Task: estimate the vdW-DF-cx result for Re4PS8Br2 [P-1].
Answer: net moment 0.00 μB/formula unit

Q: What does r²SCAN give for tetragonal Ca4Ge12Ni3 [P4mm]?
A: The total spin moment per formula unit is 0.00 μB.

Q: What does r²SCAN give for rhombohedral BH5Na2 [R3m]?
A: The total magnetic moment is 0.00 μB per formula unit.

Q: What does r²SCAN+rVV10 give for orthorhombic H2Li3P [Pmc21]?
A: The magnetic moment per formula unit is 0.00 μB.

Q: What does PBE+U give for monoclinic Cr4MnO10 [C2/m] (remark: another spin order may be lower)?
A: The magnetic moment per formula unit is 10.99 μB.

Q: What does r²SCAN+rVV10 give for Ca2MgAs2 [Cmc21]?
A: The total spin moment is 0.00 μB/formula unit.

Q: What does r²SCAN give for orthorhombic HfNTi3 [Pmn21]?
A: The magnetic moment is 0.00 μB/formula unit.

Q: What does PBE+U give for Mn9Co2ZnO16 [C2] (remark: another spin order may be lower)?
A: The magnetic moment is 1.01 μB per formula unit.

Q: What does r²SCAN+rVV10 give for Dy6WO12 [R-3] (remark: 4f moments left out)?
A: The total spin moment per formula unit is 0.00 μB.

Q: What does r²SCANh give for Y7MgNb8O32 [P1]?
A: The magnetic moment is 1.00 μB/formula unit.

Task: estimate the r²SCAN result for W2Co3Pt4 [C2/m].
Answer: net magnetic moment 3.77 μB per formula unit

Task: estimate the HSEsol result for cubic BaHfO6SrTi [F-43m].
Answer: total spin moment per formula unit 0.00 μB

Task: estimate the r²SCAN result for tetragonal Ag2Li [I4/mmm].
Answer: net magnetic moment 0.00 μB per formula unit

Q: What does r²SCAN give for Mn2Rh4AlSn [P4/mmm]?
A: The net magnetic moment per f.u. is 9.27 μB.

Task: estimate the GGA-PBE result for orthorhombic Cd2CrGe2 [Imm2] (remark: another spin order may be lower).
Answer: total magnetic moment 3.62 μB per formula unit

Q: What does r²SCAN give for AgCuZnF6 [P-31c]?
A: The magnetic moment per formula unit is 0.00 μB.

Q: What does r²SCAN+rVV10 give for tetragonal OTe2V2 [I4/mmm]?
A: The total magnetic moment is 0.00 μB per formula unit.

Q: What does GGA-PBEsol give for cubic AlO3V [Pm-3m] (remark: another spin order may be lower)?
A: The magnetic moment per formula unit is 2.0 μB.

Q: What does r²SCAN give for rock salt CTi [Fm-3m]?
A: The total spin moment is 0.00 μB per formula unit.

Q: What does r²SCAN give for orthorhombic Fe4GeLaRh2Si5Y2 [Cmcm]?
A: The magnetic moment is 10.51 μB/formula unit.

Q: What does HSE give for tetragonal Au2CaO4 [I41/a]?
A: The magnetic moment per formula unit is 0.00 μB.

Q: What does optB88-vdW+U give for trigonal CoO2Pb2Se2Zn [P3m1] (remark: not the ground state)?
A: The magnetic moment is 3.00 μB per formula unit.

Q: What does r²SCAN+rVV10 give for rhombohedral Bi2Pb3Se4Te2 [R-3m]?
A: The magnetic moment per formula unit is 0.00 μB.

Q: What does r²SCAN+rVV10 give for cubic As4O6 [I-43m]?
A: The net moment is 0.00 μB/formula unit.

Q: What does r²SCAN give for Li5TaS4Br2 [Amm2]?
A: The magnetic moment is 0.00 μB/formula unit.

Task: estimate the r²SCAN+rVV10 result for LiPd2CuH2 [Cmmm].
Answer: total magnetic moment per formula unit 0.00 μB

Task: estimate the r²SCAN result for tetragonal Al4W11 [P42/mnm].
Answer: total magnetic moment per formula unit 0.00 μB

Task: estimate the GGA-PBEsol result for rhombohedral CrNSiTi [R3m] (remark: another spin order may be lower).
Answer: magnetic moment 0.62 μB/formula unit

Q: What does r²SCAN give for trigonal F8K3Mn2Na [P-3m1] (remark: another spin order may be lower)?
A: The net magnetic moment per f.u. is 10.00 μB.

Q: What does r²SCAN give for Ag2InAlSe4 [I-4]?
A: The magnetic moment is 0.00 μB per formula unit.

Q: What does r²SCAN give for rhombohedral Ag2Th2Zn15 [R-3m]?
A: The magnetic moment per formula unit is 0.00 μB.

Task: estimate the r²SCAN+rVV10 result for Ge3Se4 [C2/m].
Answer: total magnetic moment 0.00 μB/formula unit